Computed values

1. MgCdGe2As2P2 (#5): r²SCAN+rVV10 unit cell volume (16 atoms) 372.5 Å³
2. ZnGeN2 (P3m1): PBEsol unit cell volume (4 atoms) 46.20 Å³
3. AgMg2AlSe4 (I-42m): r²SCAN+rVV10 unit cell volume 402.6 Å³, number of atoms in the cell 16
4. NaTlAu2I4 (#23): LC-ωPBE unit cell volume 609.7 Å³, number of atoms in the cell 16
5. Ga2GeBi (I-42d): r²SCAN unit cell volume 434.1 Å³, number of atoms in the cell 16, volume per atom 27.13 Å³
6. PtCu4 (I4/mmm): PBEsol unit cell volume 121.2 Å³, number of formula units Z 2, volume per atom 12.12 Å³
7. CdZnSe2 (P-4m2): PET-OMAD-S (machine-learned potential) unit cell volume 100.5 Å³, number of formula units Z 1
8. CaYPd6Au4 (#71): PBEsol unit cell volume 440.6 Å³, number of atoms in the cell 24
9. Bi2TiAlO6 (#225): PBE unit cell volume 468.2 Å³, number of formula units Z 4
10. Ca10N4SeS3 (#1): PET-OMAD-S (machine-learned potential) unit cell volume 367.0 Å³, number of formula units Z 1
11. Li2MgPdO4 (#10): r²SCAN unit cell volume (8 atoms) 73.28 Å³
12. Zr2Co3Ge2 (#160): r²SCAN unit cell volume (hexagonal axes) 313.3 Å³, number of atoms in the cell 21
13. Li5PTe (#123): LDA unit cell volume 113.4 Å³, number of atoms in the cell 7
14. ε-Ag2V4O11 (C2/m): r²SCAN unit cell volume (Z = 2) 407.0 Å³
15. Tl2CuAu3Se3 (#13): r²SCAN+rVV10 unit cell volume 432.2 Å³, number of formula units Z 2
16. TeS2 (#166): vdW-DF3-opt2 unit cell volume (hexagonal axes, 9 atoms) 223.2 Å³
17. Cu3HgAl8 (#221): HSE06 unit cell volume 203.1 Å³, number of formula units Z 1
18. Cs2PbO3 (#36): SevenNet-0 (machine-learned potential) unit cell volume (24 atoms) 568.6 Å³
19. RbFeO2 (#46): r²SCAN+U unit cell volume (16 atoms) 272.8 Å³
20. BaTiV2O8 (#119): LDA unit cell volume 312.8 Å³, number of formula units Z 2, volume per atom 13.03 Å³
21. Sc2O3 (#148): rigid-ion Morse (force field) unit cell volume (hexagonal axes) 371.1 Å³, number of atoms in the cell 30
22. Ba2AgSi3 (#70): r²SCAN unit cell volume (Z = 16) 2559 Å³
23. hexagonal WC (#187): LAK unit cell volume (Z = 1) 21.29 Å³
24. Sn4As3Se (#65): r²SCAN unit cell volume (16 atoms) 391.9 Å³, volume per atom 24.49 Å³